| Crystal | Space group | System | Theory | Remark | Result |
|---|---|---|---|---|---|
| TiSn7O16 | Immm | interstitial Ti | r2SCAN with HSE06 band edges | further charges may be stable | zero-phonon line energy E_ZPL for capture of a hole by the defect with charge +3 1.98 eV; structural relaxation energy after a defect of charge +3 captures a hole 0.99 eV; avg. phonon energy (h⁺ capture at q = +3) 73 meV; lower limit on the Huang–Rhys factor for hole capture by a center of charge +3 13.5; emission maximum assuming radiative hole capture by a center of charge +3 0.99 eV |
| Mg2InPN4 | Pmn21 | In on N's site, site 4b at 0.21 0.82 0.1 | r2SCAN with HSE06 band edges | further charges may be stable | zero-phonon line for electron capture in charge state +3 1.81 eV; Franck–Condon relaxation energy on electron trapping by the +3 charge state 0.54 eV; ⟨ħω⟩ (e⁻ capture, initial q = +3) 62 meV; S (Huang–Rhys, lower bound) for e⁻ capture at q = +3 8.8; classical barrier for nonradiative electron capture in the +3 charge state 0.73 eV; E_em (radiative e⁻ capture, initial charge +3) 1.26 eV |
| BaHf2O5 | C2/m | Ba-site K, crystallographic site 2a located at 0, 0, 0 | r2SCAN with HSE06 band edges | further charges may be stable | zero-phonon line for electron capture in charge state 0 4.10 eV; Franck–Condon relaxation energy on electron trapping by the 0 charge state 1.24 eV; ⟨ħω⟩ (e⁻ capture, initial q = 0) 48 meV; S (Huang–Rhys, lower bound) for e⁻ capture at q = 0 25.8; classical barrier for nonradiative electron capture in the 0 charge state 1.66 eV; E_em (radiative e⁻ capture, initial charge 0) 2.87 eV |
| BaTiF6 | R-3m | Ti-site Ta | r2SCAN with HSE06 band edges | further charges may be stable; Its formation energy is below zero at every Fermi level, so either the crystal takes up this defect in bulk, or a competing phase that would limit it isn't listed | zero-phonon line energy E_ZPL for capture of a hole by the defect with charge 0 5.16 eV; structural relaxation energy after a defect of charge 0 captures a hole 1.34 eV; avg. phonon energy (h⁺ capture at q = 0) 57 meV; lower limit on the Huang–Rhys factor for hole capture by a center of charge 0 23.4; classical activation energy for non-radiative capture of a hole by the defect with charge 0 2.71 eV; emission maximum assuming radiative hole capture by a center of charge 0 3.82 eV |
| Bi2S6O21 | P-1 | O-site N, Wyckoff position 2i (0.27, 0.72, 0.44) | r2SCAN+rVV10 with HSE06 band edges | - | zero-phonon line for electron capture in charge state 0 4.00 eV; Franck–Condon relaxation energy on electron trapping by the 0 charge state 1.53 eV; ⟨ħω⟩ (e⁻ capture, initial q = 0) 89 meV; S (Huang–Rhys, lower bound) for e⁻ capture at q = 0 17.2; classical barrier for nonradiative electron capture in the 0 charge state 1.00 eV; E_em (radiative e⁻ capture, initial charge 0) 2.47 eV |
| cubic Y2O3 | Ia-3 | Na on Y's site, site 8a at 0 0 0 | DD-RSH-CAM | - | zero-phonon line for electron capture in charge state -1 4.57 eV; Franck–Condon relaxation energy on electron trapping by the -1 charge state 1.38 eV; ⟨ħω⟩ (e⁻ capture, initial q = -1) 48 meV; S (Huang–Rhys, lower bound) for e⁻ capture at q = -1 28.7; classical barrier for nonradiative electron capture in the -1 charge state 1.84 eV; E_em (radiative e⁻ capture, initial charge -1) 3.19 eV |
| α-quartz SiO2 | - | Si-site Cd | r2SCAN with HSE06 band edges | further charges may be stable | zero-phonon line for electron capture in charge state -1 3.47 eV; Franck–Condon relaxation energy on electron trapping by the -1 charge state 1.49 eV; ⟨ħω⟩ (e⁻ capture, initial q = -1) 81 meV; classical barrier for nonradiative electron capture in the -1 charge state 0.66 eV; E_em (radiative e⁻ capture, initial charge -1) 1.98 eV; PL band width W(300 K) for electron capture by the -1 state 0.86 eV |
| zincblende GaP | - | interstitial Ga | r2SCAN with HSE06 band edges | - | zero-phonon line for electron capture in charge state +2 1.72 eV; Franck–Condon relaxation energy on electron trapping by the +2 charge state 0.09 eV; E_em (radiative e⁻ capture, initial charge +2) 1.63 eV; PL band width W(300 K) for electron capture by the +2 state 0.16 eV |
| Sr2MgWO6 | I4/m | O-site N, Wyck. 4e, frac. coords [0, 0, 0.26] | r2SCAN with HSE06 band edges | further charges may be stable | zero-phonon line for electron capture in charge state 0 2.82 eV; Franck–Condon relaxation energy on electron trapping by the 0 charge state 1.45 eV; ⟨ħω⟩ (e⁻ capture, initial q = 0) 55 meV; S (Huang–Rhys, lower bound) for e⁻ capture at q = 0 26.5; classical barrier for nonradiative electron capture in the 0 charge state 0.32 eV; E_em (radiative e⁻ capture, initial charge 0) 1.37 eV |
| NbS4 | C2/c | S-site N, crystallographic site 8f, atomic coordinates (0.23, 0.31, 0.76) | r2SCAN+rVV10 with HSE06 band edges | - | zero-phonon line energy E_ZPL for capture of a hole by the defect with charge -1 0.93 eV; structural relaxation energy after a defect of charge -1 captures a hole 0.21 eV; avg. phonon energy (h⁺ capture at q = -1) 40 meV; classical activation energy for non-radiative capture of a hole by the defect with charge -1 0.62 eV; emission maximum assuming radiative hole capture by a center of charge -1 0.72 eV; emission FWHM at room temperature for hole capture in charge state -1 0.27 eV |
| Ag2GaAlTe4 | I-4 | Ag on Ga's site | r2SCAN+rVV10 with HSE06 band edges | further charges may be stable | zero-phonon line energy E_ZPL for capture of a hole by the defect with charge -2 0.87 eV; structural relaxation energy after a defect of charge -2 captures a hole 0.06 eV; emission maximum assuming radiative hole capture by a center of charge -2 0.80 eV; emission FWHM at room temperature for hole capture in charge state -2 0.13 eV |
| NbS3 | P21/c | Br on S's site, site 4e at 0.13 0.07 0.92 | r2SCAN+rVV10 with HSE06 band edges | - | zero-phonon line energy E_ZPL for capture of a hole by the defect with charge -1 0.68 eV; structural relaxation energy after a defect of charge -1 captures a hole 0.15 eV; avg. phonon energy (h⁺ capture at q = -1) 23 meV; lower limit on the Huang–Rhys factor for hole capture by a center of charge -1 6.6; classical activation energy for non-radiative capture of a hole by the defect with charge -1 0.46 eV; emission maximum assuming radiative hole capture by a center of charge -1 0.53 eV |
| MgSnN2 | Pna21 | antisite Mg on the Sn sublattice | r2SCAN with HSE06 band edges | - | zero-phonon line for electron capture in charge state -1 0.82 eV; Franck–Condon relaxation energy on electron trapping by the -1 charge state 0.44 eV; ⟨ħω⟩ (e⁻ capture, initial q = -1) 55 meV; S (Huang–Rhys, lower bound) for e⁻ capture at q = -1 8.0; classical barrier for nonradiative electron capture in the -1 charge state 0.08 eV |
| chalcopyrite-type BeSiP2 | - | antisite Si on the P sublattice | r2SCAN with HSE06 band edges | - | zero-phonon line for electron capture in charge state 0 1.01 eV; Franck–Condon relaxation energy on electron trapping by the 0 charge state 0.25 eV; ⟨ħω⟩ (e⁻ capture, initial q = 0) 57 meV; S (Huang–Rhys, lower bound) for e⁻ capture at q = 0 4.4; classical barrier for nonradiative electron capture in the 0 charge state 0.59 eV; E_em (radiative e⁻ capture, initial charge 0) 0.76 eV |
| Mg2InSbN4 | Pmn21 | Mg-site Li | r2SCAN with HSE06 band edges | further charges may be stable | zero-phonon line for electron capture in charge state 0 1.37 eV; Franck–Condon relaxation energy on electron trapping by the 0 charge state 0.51 eV; ⟨ħω⟩ (e⁻ capture, initial q = 0) 54 meV; S (Huang–Rhys, lower bound) for e⁻ capture at q = 0 9.5; classical barrier for nonradiative electron capture in the 0 charge state 0.36 eV; E_em (radiative e⁻ capture, initial charge 0) 0.86 eV |
| LiInMo3O8 | P3m1 | Mo vacancy | r2SCAN with HSE06 band edges | - | zero-phonon line energy E_ZPL for capture of a hole by the defect with charge -1 1.58 eV; structural relaxation energy after a defect of charge -1 captures a hole 0.56 eV; avg. phonon energy (h⁺ capture at q = -1) 52 meV; lower limit on the Huang–Rhys factor for hole capture by a center of charge -1 10.7; classical activation energy for non-radiative capture of a hole by the defect with charge -1 0.47 eV; emission maximum assuming radiative hole capture by a center of charge -1 1.02 eV |
| VO(PO4) | P4/n | Li at an interstitial site | r2SCAN+rVV10 with HSE06 band edges | - | zero-phonon line energy E_ZPL for capture of a hole by the defect with charge 0 2.23 eV; avg. phonon energy (h⁺ capture at q = 0) 104 meV; emission maximum assuming radiative hole capture by a center of charge 0 1.84 eV |
| Pt2SnS6 | C2/m | Pt vacancy | r2SCAN+rVV10 with HSE06 band edges | - | zero-phonon line for electron capture in charge state +1 1.08 eV; Franck–Condon relaxation energy on electron trapping by the +1 charge state 0.33 eV; E_em (radiative e⁻ capture, initial charge +1) 0.75 eV; PL band width W(300 K) for electron capture by the +1 state 0.32 eV |
| m-LaVO4 | - | vanadium-site Cr | r2SCAN with HSE06 band edges | - | zero-phonon line energy E_ZPL for capture of a hole by the defect with charge 0 2.85 eV; structural relaxation energy after a defect of charge 0 captures a hole 1.06 eV; avg. phonon energy (h⁺ capture at q = 0) 77 meV; lower limit on the Huang–Rhys factor for hole capture by a center of charge 0 13.7; emission maximum assuming radiative hole capture by a center of charge 0 1.79 eV |
| YZnPO | R-3m | P-site S | r2SCAN with HSE06 band edges | further charges may be stable | zero-phonon line energy E_ZPL for capture of a hole by the defect with charge -1 1.78 eV; structural relaxation energy after a defect of charge -1 captures a hole 0.85 eV; avg. phonon energy (h⁺ capture at q = -1) 23 meV; lower limit on the Huang–Rhys factor for hole capture by a center of charge -1 37.0; classical activation energy for non-radiative capture of a hole by the defect with charge -1 0.25 eV; emission maximum assuming radiative hole capture by a center of charge -1 0.92 eV |
| sphalerite (ZnS) | - | S-site N | HSE06 | further charges may be stable | zero-phonon line for electron capture in charge state 0 3.04 eV; Franck–Condon relaxation energy on electron trapping by the 0 charge state 0.50 eV; ⟨ħω⟩ (e⁻ capture, initial q = 0) 35 meV; S (Huang–Rhys, lower bound) for e⁻ capture at q = 0 14.4; classical barrier for nonradiative electron capture in the 0 charge state 3.25 eV; E_em (radiative e⁻ capture, initial charge 0) 2.55 eV |
| ZrO2 | Pca21 | Sb on Zr's site | r2SCAN with HSE06 band edges | - | zero-phonon line energy E_ZPL for capture of a hole by the defect with charge -1 2.93 eV; structural relaxation energy after a defect of charge -1 captures a hole 0.96 eV; avg. phonon energy (h⁺ capture at q = -1) 63 meV; lower limit on the Huang–Rhys factor for hole capture by a center of charge -1 15.1; classical activation energy for non-radiative capture of a hole by the defect with charge -1 1.01 eV; emission maximum assuming radiative hole capture by a center of charge -1 1.97 eV |
| SrSnV2O8 | C2/c | O vacancy, crystallographic site 8f, atomic coordinates (0.23, 0.23, 0.21) | r2SCAN with HSE06 band edges | - | zero-phonon line energy E_ZPL for capture of a hole by the defect with charge +1 2.71 eV; structural relaxation energy after a defect of charge +1 captures a hole 1.10 eV; avg. phonon energy (h⁺ capture at q = +1) 77 meV; lower limit on the Huang–Rhys factor for hole capture by a center of charge +1 14.3; classical activation energy for non-radiative capture of a hole by the defect with charge +1 0.59 eV; emission maximum assuming radiative hole capture by a center of charge +1 1.61 eV |
| KC3O4N3 | C2/m | N vacancy, Wyckoff position 8j (0.11, 0.26, 0.79) | r2SCAN with HSE06 band edges | - | zero-phonon line energy E_ZPL for capture of a hole by the defect with charge -1 1.26 eV; structural relaxation energy after a defect of charge -1 captures a hole 0.45 eV; avg. phonon energy (h⁺ capture at q = -1) 94 meV; classical activation energy for non-radiative capture of a hole by the defect with charge -1 0.36 eV; emission maximum assuming radiative hole capture by a center of charge -1 0.81 eV; emission FWHM at room temperature for hole capture in charge state -1 0.50 eV |
| h-BN | - | N vacancy | r2SCAN+rVV10 with HSE06 band edges | The perfect crystal gains by a distortion that a defect or a carrier set off in another calculation, so it is probably unstable at 0 K, and these numbers are for the undistorted form | zero-phonon line energy E_ZPL for capture of a hole by the defect with charge 0 3.17 eV; structural relaxation energy after a defect of charge 0 captures a hole 0.52 eV; avg. phonon energy (h⁺ capture at q = 0) 113 meV; lower limit on the Huang–Rhys factor for hole capture by a center of charge 0 4.6; classical activation energy for non-radiative capture of a hole by the defect with charge 0 3.41 eV; emission maximum assuming radiative hole capture by a center of charge 0 2.66 eV |
| InAlO3 | P63/mmc | Al-site Mg | r2SCAN with HSE06 band edges | further charges may be stable | zero-phonon line for electron capture in charge state 0 2.65 eV; Franck–Condon relaxation energy on electron trapping by the 0 charge state 1.08 eV; ⟨ħω⟩ (e⁻ capture, initial q = 0) 67 meV; S (Huang–Rhys, lower bound) for e⁻ capture at q = 0 16.0; classical barrier for nonradiative electron capture in the 0 charge state 0.57 eV; E_em (radiative e⁻ capture, initial charge 0) 1.57 eV |
| Pd3P2S8 | P-3m1 | S-site Cl, Wyckoff 2d, x = 1/3, y = 2/3, z = 0.6 | r2SCAN+rVV10 with HSE06 band edges | further charges may be stable | zero-phonon line energy E_ZPL for capture of a hole by the defect with charge -1 1.82 eV; structural relaxation energy after a defect of charge -1 captures a hole 0.59 eV; avg. phonon energy (h⁺ capture at q = -1) 26 meV; lower limit on the Huang–Rhys factor for hole capture by a center of charge -1 23.3; classical activation energy for non-radiative capture of a hole by the defect with charge -1 0.63 eV; emission maximum assuming radiative hole capture by a center of charge -1 1.22 eV |
| Pb2ZrTiO6 | R3m | Ti-site P | DD-RSH-CAM | - | zero-phonon line energy E_ZPL for capture of a hole by the defect with charge 0 2.91 eV; structural relaxation energy after a defect of charge 0 captures a hole 0.86 eV; avg. phonon energy (h⁺ capture at q = 0) 78 meV; classical activation energy for non-radiative capture of a hole by the defect with charge 0 1.22 eV; emission maximum assuming radiative hole capture by a center of charge 0 2.05 eV; emission FWHM at room temperature for hole capture in charge state 0 0.64 eV |
| BiF5 | I4/m | Bi-site Hf | r2SCAN+rVV10 with HSE06 band edges | - | zero-phonon line energy E_ZPL for capture of a hole by the defect with charge -1 2.75 eV |
| Bi3Ga5O12 | Ia-3d | Bi-site Sn | r2SCAN with HSE06 band edges | - | zero-phonon line for electron capture in charge state 0 2.25 eV; Franck–Condon relaxation energy on electron trapping by the 0 charge state 1.15 eV; ⟨ħω⟩ (e⁻ capture, initial q = 0) 50 meV; S (Huang–Rhys, lower bound) for e⁻ capture at q = 0 23.1; classical barrier for nonradiative electron capture in the 0 charge state 0.26 eV; E_em (radiative e⁻ capture, initial charge 0) 1.10 eV |
| wolframite-type GaTaO4 | P2/c | Mg on Ga's site | r2SCAN with HSE06 band edges | - | zero-phonon line for electron capture in charge state 0 4.22 eV; Franck–Condon relaxation energy on electron trapping by the 0 charge state 1.27 eV; ⟨ħω⟩ (e⁻ capture, initial q = 0) 57 meV; S (Huang–Rhys, lower bound) for e⁻ capture at q = 0 22.2; classical barrier for nonradiative electron capture in the 0 charge state 1.72 eV; E_em (radiative e⁻ capture, initial charge 0) 2.96 eV |
| LiCuCO3 | P21/c | interstitial Cu | r2SCAN with HSE06 band edges | further charges may be stable | zero-phonon line for electron capture in charge state 0 2.14 eV; Franck–Condon relaxation energy on electron trapping by the 0 charge state 0.71 eV; ⟨ħω⟩ (e⁻ capture, initial q = 0) 80 meV; classical barrier for nonradiative electron capture in the 0 charge state 0.71 eV; E_em (radiative e⁻ capture, initial charge 0) 1.43 eV; PL band width W(300 K) for electron capture by the 0 state 0.59 eV |